First-principles data

Calculations on trigonal Cr2Bi3 (space group P-3m1, no. 164) with r²SCAN+rVV10 yield a total magnetization of 0.00 μB per formula unit.